Simulation summary

Calculations on V₂MnFe (P4/mmm) with DFT-PBEsol yield a total spin moment of 0.50 μB per formula unit.

With DFT (r2SCAN), we obtain for MnSe (manganese(II) selenide) (P6₃mc) a total spin moment of 0.00 μB per formula unit.

With DFT (r2SCAN), we obtain for Hf2O (P42/mnm) a total spin moment of 0.00 μB per formula unit.

With r2SCAN+rVV10, we obtain for K₂BaO₂ (P3̄m1) a total spin moment of 0.00 μB per formula unit.

Calculations on α-magnesium hydride with DFT (r2SCAN) yield a total spin moment of 0.00 μB per formula unit.

Calculations on NaCaTi₂SiO₆(PO₄) (C2) with DFT (r2SCAN) yield a total spin moment of 0.00 μB per formula unit.

Calculations on Sr2PdGe3 (Fmmm) with DFT (r2SCAN) yield a total spin moment of 0.00 μB per formula unit.

With DFT (r2SCAN), we obtain for VAl₂F₉ (Cmcm) a total spin moment of 0.00 μB per formula unit.

With DFT (r2SCAN), we obtain for TaMo₂C₂ (P6₃/mmc) a total spin moment of 0.00 μB per formula unit.

With DFT (r2SCAN), we obtain for NaRh₂As₂ (I4/mmm) a total spin moment of 0.00 μB per formula unit.

Calculations on CaFe2O4-type strontium indate with DFT (r2SCAN) yield a total spin moment of 0.00 μB per formula unit.

Calculations on NpGa₂ (P6/mmm) with DFT (r2SCAN) yield a total spin moment of 0.00 μB per formula unit.

With DFT (r2SCAN), we obtain for Na₂PtH₆ (Fm3̄m) a total spin moment of 0.00 μB per formula unit.

With DFT-PBEsol, we obtain for CoNi3Cu2 (P3m1) (remark: another spin order may be lower) a total spin moment of 3.18 μB per formula unit.

With r2SCAN+D4, we obtain for TaNbO₂I₄ (P1) a total spin moment of 0.00 μB per formula unit.

Calculations on BaCdGeS₄ (Fdd2) with r2SCAN+rVV10 yield a total spin moment of 0.00 μB per formula unit.

Calculations on Fe₈SeSTe₆ (Amm2) with DFT (LDA) (remark: another spin order may be lower) yield a total spin moment of 14.03 μB per formula unit.

With DFT (r2SCAN), we obtain for TiWC₂ (R3̄m) a total spin moment of 0.00 μB per formula unit.

Calculations on delafossite SmCuO₂ with r2SCAN+rVV10 (remark: 4f moments left out) yield a total spin moment of 0.00 μB per formula unit.

With B3LYP, we obtain for K₂EuGeSe₅ (P2₁/c) a total spin moment of 7.00 μB per formula unit.

Calculations on Zr5FeAl4 (Cm) with DFT (r2SCAN) yield a total spin moment of 0.00 μB per formula unit.

With r2SCAN+rVV10, we obtain for ZrGe2O6 (P-31m) a total spin moment of 0.00 μB per formula unit.

With DFT (r2SCAN), we obtain for Ba₂₁OSe₆S₈F₁₂ (P3̄1m) a total spin moment of 0.00 μB per formula unit.

With DFT (r2SCAN), we obtain for SrMg₃Ir₂ (P6/mmm) a total spin moment of 0.00 μB per formula unit.

Calculations on Mn3O2Se (C2/c) with DFT (r2SCAN) yield a total spin moment of 0.00 μB per formula unit.

With r2SCAN+rVV10, we obtain for MgHgTe₂ (P4̄m2) a total spin moment of 0.00 μB per formula unit.

Calculations on Rb₂KCdF₅ (P4/mmm) with PBE0 yield a total spin moment of 0.00 μB per formula unit.

Calculations on La₂AlMoO₆ (P2₁/c) with DFT (r2SCAN) yield a total spin moment of 3.0 μB per formula unit.

Calculations on ThRuP (P6̄m2) with r2SCAN+rVV10 yield a total spin moment of 0.00 μB per formula unit.

Calculations on Li₂CoSiO₄ (lithium cobalt silicate) (Pc) with r2SCAN+U yield a total spin moment of 0.00 μB per formula unit.

Calculations on LaNi₂Sn₂ (P2₁/m) with DFT-PBE yield a total spin moment of 0.00 μB per formula unit.

With r2SCAN+rVV10, we obtain for FeRuSi (P3m1) a total spin moment of 0.00 μB per formula unit.